Computed values

Compound  Space group  Case  Functional  Remark  Result
tetragonal Cs2TaOBr4Cl  I4mm, No. 107  -  PBEsol  doubtful  hole mass (harmonic mean over directions) 1.008 m_e
hexagonal gallium orthophosphate  P6222, No. 180  -  LAK  doubtful  hole mass (harmonic mean over directions) 3.373 m_e
Sr2MnZnO2Se2  Cm  -  r²SCAN+rVV10  doubtful  hole mass (harmonic mean over directions) 1.121 m_e
rhombohedral RbOsF6  R-3, No. 148  -  r2SCAN  doubtful  hole mass (harmonic mean over directions) 7.277 m_e
monoclinic InSb3STe2Se3  Cm, No. 8  -  optB88-vdW  -  hole mass (harmonic mean over directions) 0.453 m_e
InGaAl3Sb5  Cm  -0.8% biaxial strain in the (001) plane  PBEsol  -  hole mass (harmonic mean over directions) 0.117 m_e; energy relative to the unstrained cell 1.022 meV/atom; mean in-plane stress, positive in tension -0.666 GPa
tetragonal CsHgF  P4/nmm, No. 129  -  r2SCAN  -  hole mass (harmonic mean over directions) 1.292 m_e
ScCa2TaO6  P4/mmm  -  LDA  doubtful  hole mass (harmonic mean over directions) 1.341 m_e
rhombohedral Al7P5As2  R3m, No. 160  -  AK13  -  hole mass (harmonic mean over directions) 0.525 m_e
tetragonal Cs3Na2Cl3IBr  I-4m2, No. 119  on the lattice of Cs3Ag2Cl3IBr  PBEsol  -  hole mass (harmonic mean over directions) 0.828 m_e
tetragonal Li2Be2PAs  P4mm, No. 99  -  PBEsol  -  hole mass (harmonic mean over directions) 0.315 m_e; shear modulus (Hill average) 40.89 GPa; Young's modulus (Hill average) 100.1 GPa; elastic constant C11 168.8 GPa; elastic constant C12 6.49 GPa
orthorhombic ZnSnAsP  I212121, No. 24  +2.4% uniaxial strain along [100]  PBEsol  doubtful: the gap is so narrow that the bands may be inverted  hole mass (harmonic mean over directions) 0.056 m_e
cubic Cs2SiH6  Fm-3m, No. 225  -2% uniaxial strain along [001]  MS2  doubtful  hole mass (harmonic mean over directions) 2.093 m_e
trigonal Be3ZnS3Se  P3m1, No. 156  -  mTASK  -  hole mass (harmonic mean over directions) 0.578 m_e
monoclinic CuZnScSe3  Cm, No. 8  -  HISS  doubtful  hole mass (harmonic mean over directions) 0.860 m_e
monoclinic TCNE  P21/c, No. 14  -0.8% biaxial strain in the (010) plane  PBEsol+D3(BJ)  doubtful  hole mass (harmonic mean over directions) 2.088 m_e
CsRbLi2Zn2O4  C222  -  rMS-RPBEl  doubtful  hole mass (harmonic mean over directions) 2.832 m_e
CdZn5Se3S3  R3  1 + 1 superlattice  LDA (VWN)  -  hole mass (harmonic mean over directions) 0.272 m_e
triclinic Sc2Si4O11  P-1, No. 2  -  rVV10  doubtful  hole mass (harmonic mean over directions) 5.941 m_e
AlGa4NP4  P1  -2.4% biaxial strain in the (001) plane  r2SCAN  -  hole mass (harmonic mean over directions) 0.368 m_e; energy relative to the unstrained cell 13.46 meV/atom; mean in-plane stress, positive in tension -5.063 GPa
orthorhombic Ba4SeTe3  Cmmm, No. 65  -  SCAN  -  hole mass (harmonic mean over directions) 0.434 m_e
Ba5BiSbO2  Cm  -  r2SCAN  doubtful  hole mass (harmonic mean over directions) 1.400 m_e
tetragonal KAgAl2S4  I-42m, No. 121  -  r2SCAN  doubtful  hole mass (harmonic mean over directions) 2.067 m_e
cubic ZrAuGa  F-43m, No. 216  -  LDA  -  hole mass (harmonic mean over directions) 0.270 m_e